Simulation summary

PET-OMAD-S (machine-learned potential) run on Ag2 Na2 Se1 Te1 (P4mm, #99) finished: volume of the conventional unit cell = 138.4 Å³, number of formula units Z = 1
DFT (PBEsol) run on C-type erbium disilicate finished: volume of the conventional unit cell = 281.8 Å³, number of formula units Z = 2
r2SCAN meta-GGA run on N5 U4 Yb1 (R-3m, #166) finished: volume of the conventional unit cell (hexagonal axes) = 439.5 Å³, number of atoms in the cell = 30
r2SCAN meta-GGA run on Co2 Fe2 Mn3 (Fmmm, #69) finished: volume of the conventional unit cell = 358.1 Å³, number of atoms in the cell = 28
r2SCAN meta-GGA run on TiMo2Si3Ge3 (C2) finished: volume of the conventional unit cell (18 atoms) = 258.7 Å³
DFT (PBEsol) run on hexagonal close-packed aluminum finished: volume of the conventional unit cell = 32.63 Å³, number of atoms in the cell = 2
r2SCAN meta-GGA run on Au5 Ca1 Ga2 (Immm, #71) finished: volume of the conventional unit cell (16 atoms) = 315.5 Å³
PET-OMat-S (machine-learned potential) run on Li4 Sc3 Si4 (Immm, #71) finished: volume of the conventional unit cell = 354.2 Å³, number of atoms in the cell = 22
r2SCAN meta-GGA run on Al1 Ti4 (Imma, #74) finished: volume of the conventional unit cell (20 atoms) = 337.2 Å³
r2SCAN+rVV10 run on Cs3 O8 Sc1 V2 (P-3m1, #164) finished: volume of the conventional unit cell = 248.2 Å³, number of formula units Z = 1
PET-MAD-S 1.6+D3(BJ) (machine-learned potential) run on Al3 Bi3 Cd2 Te3 Zn1 (Cm, #8) finished: volume of the conventional unit cell (24 atoms) = 768.6 Å³
MACE-MPA-0 (machine-learned potential) run on Cu5Co6Ga (Cmmm) finished: volume of the conventional unit cell = 277.2 Å³, number of formula units Z = 2, volume per atom = 11.55 Å³
r2SCAN+rVV10 run on Nb1 Ni1 Ru2 (P4/mmm, #123) finished: volume of the conventional unit cell = 54.32 Å³, number of atoms in the cell = 4, volume per atom = 13.58 Å³
DFT (PBE) run on orthorhombic EuNiO3 perovskite finished: volume of the conventional unit cell = 219.8 Å³, number of formula units Z = 4
DFT (PBE) run on Cl1 Ge1 Sb1 (P3m1, #156) finished: volume of the conventional unit cell = 83.23 Å³, number of formula units Z = 1
r2SCAN meta-GGA run on Si3 Sr2 Zn2 (Cmcm, #63) finished: volume of the conventional unit cell = 591.9 Å³, number of atoms in the cell = 28, volume per atom = 21.14 Å³
PET-OMat-S (machine-learned potential) run on LiNbO3-type ZnSnO3 (R3c) finished: volume of the conventional unit cell (hexagonal axes) = 352.6 Å³, number of formula units Z = 6, volume per atom = 11.75 Å³
r2SCAN meta-GGA run on Ba2 N2 O11 Ti6 (Cm, #8) finished: volume of the conventional unit cell (42 atoms) = 539.7 Å³
r2SCAN meta-GGA run on Al1 O4 Ru1 (P2_1/c, #14) finished: volume of the conventional unit cell (12 atoms) = 117.5 Å³
r2SCAN meta-GGA run on Co2 Hf2 Si1 (Cmmm, #65) finished: volume of the conventional unit cell (Z = 2) = 155.7 Å³
r2SCAN meta-GGA run on Cu1 Rh1 Sc1 Zr1 (F-43m, #216) finished: volume of the conventional unit cell = 275.0 Å³, number of formula units Z = 4
DFT-LDA run on La1 O6 Ti2 Y1 (P-3m1, #164) finished: volume of the conventional unit cell = 128.9 Å³, number of formula units Z = 1
PET-OMat-S (machine-learned potential) run on Ge1 Na1 Zn1 (P4/nmm, #129) finished: volume of the conventional unit cell (Z = 2) = 126.8 Å³
DFT (PBEsol) run on In4 N1 Sb3 (R3m, #160) finished: volume of the conventional unit cell (hexagonal axes) = 707.5 Å³, number of formula units Z = 3
PET-MAD-S 1.6 (machine-learned potential) run on HfSiO4 (hafnium silicate) (Cmmm, #65) finished: volume of the conventional unit cell (12 atoms) = 121.2 Å³, volume per atom = 10.10 Å³
HSE06 hybrid DFT run on Al1 Co1 Mn1 (P4/nmm, #129) (remark: doubtful: the cell isn't fully relaxed) finished: volume of the conventional unit cell = 76.24 Å³, number of formula units Z = 2
r2SCAN meta-GGA run on brookite titanium dioxide (Pbca, #61) finished: volume of the conventional unit cell = 257.3 Å³, number of atoms in the cell = 24
DFT (PBEsol) run on Ni1 Pd3 Si8 (Pm-3m, #221) finished: volume of the conventional unit cell = 182.0 Å³, number of formula units Z = 1
r2SCAN+rVV10 run on BS (boron monosulfide) (Fmm2, #42) finished: volume of the conventional unit cell (16 atoms) = 221.6 Å³
r2SCAN+rVV10 run on Cs2 Li1 N1 Se6 W2 (P-42_1m, #113) finished: volume of the conventional unit cell = 802.3 Å³, number of formula units Z = 2
r2SCAN meta-GGA run on ZnTeO4 (F-43m) finished: volume of the conventional unit cell (Z = 4) = 625.0 Å³
r2SCAN meta-GGA run on Ga3 Ni1 Pt2 Y3 (P-62m, #189) finished: volume of the conventional unit cell = 170.7 Å³, number of atoms in the cell = 9